Within r²SCAN, YScCu2O4 (No. 164) (-3.6% biaxial strain in (0001), no Poisson relaxation) is found to have an electron effective mass of 0.86 m_e.
AcSI (No. 166) was studied in r2SCAN+rVV10, where its average partial charge on actinium by Bader partitioning equals 2.08 e, its average partial charge on sulfur by Bader partitioning equals -1.37 e and its average partial charge on iodine by Bader partitioning equals -0.72 e.
Sr3Ac2N4 (No. 12) was studied in r²SCAN, where its ε″ (interband, 3 eV) equals 4.8 and its ε″ (interband, 5 eV) equals 4.6.
Within r²SCAN, indium monoxide (No. 139) (600 K) is found to have a frequency at 50% cumulative lattice thermal conductivity of 53 cm^-1 and a frequency at 90% cumulative lattice thermal conductivity of 181 cm^-1.